DFT results

* Pt2InSn [P-6m2]: r2SCAN energy of formation -0.6 eV per atom
* AlNbC2 [P3m1]: PET-OMat-S (machine-learned potential) (remark: doubtful) energy of formation 0.0 eV per atom
* thorium dicarbide [I4/mmm]: vdW-DF3-opt2 energy of formation -0.3 eV per atom [measured: ThC2 (monoclinic, C2/c): formation enthalpy = -122.2 kJ/mol (298 K)]
* nickel monoaluminide [P2_13]: r2SCAN energy of formation -0.6 eV per atom [measured: NiAl (Pm-3m): formation enthalpy = -118 kJ/mol, or -0.609 eV/atom (ordered)]
* Cs2Zn3N2S [Cc]: r2SCAN energy of formation -0.4 eV per atom
* GdNbN2 [R-3m]: r2SCAN energy of formation -1.5 eV per atom
* Zr2Ta2Os7Ga3 [R-3m]: r2SCAN energy of formation -0.4 eV per atom
* SrCaMn2O5 [Pmmm]: PBEsol energy of formation -2.3 eV per atom
* zirconium oxysulfide [R-3m]: r2SCAN energy of formation -2.7 eV per atom
* TiPt [Cmcm]: PBE energy of formation -0.9 eV per atom
* LiVPd2 [I4/mmm]: r2SCAN energy of formation -0.3 eV per atom
* Nb2AsTe2 [R-3m]: r2SCAN+rVV10 energy of formation -0.6 eV per atom